First-principles data

[PET-OMAD-S (machine-learned potential)] Zr3Sc2Zn (P4/mmm): volume of the unit cell (6 atoms) = 126.3 Å³
[DFT-r2SCAN] Mg3AsCl3 (Pm-3m): volume of the unit cell (7 atoms) = 146.6 Å³, volume per atom = 20.94 Å³
[DFT-r2SCAN] low-temperature monoclinic BaBiO3 (P21/c): volume of the unit cell (Z = 4) = 331.4 Å³
[EAM (force field)] Fe3Ni2 (C2/m): volume of the unit cell = 111.1 Å³, number of atoms in the cell = 10, volume per atom = 11.11 Å³
[DFT-r2SCAN] NaLiUS3 (P21/m): volume of the unit cell (12 atoms) = 264.7 Å³
[r2SCAN+rVV10] RbZr4Cl5 (P21/m): volume of the unit cell = 500.2 Å³, number of formula units Z = 2
[DFT-PBE] MgZnSi2O6 (R3): volume of the unit cell (hexagonal axes) = 277.4 Å³, number of formula units Z = 3
[MACE-MPA-0 (machine-learned potential)] Mg4CdSe5 (R3m): volume of the unit cell (hexagonal axes) = 831.0 Å³, number of atoms in the cell = 30
[DFT-r2SCAN] SrMgSn3 (I-4m2): volume of the unit cell (Z = 2) = 298.1 Å³
[r2SCAN+rVV10] Ba4Hf3TiO12 (Im-3m): volume of the unit cell = 559.6 Å³, number of formula units Z = 2
[r2SCAN-L] Cs2PdBr4 (I4/mmm): volume of the unit cell (Z = 2) = 587.8 Å³
[BEEF-vdW] FePt (Fddd): volume of the unit cell = 228.5 Å³, number of atoms in the cell = 16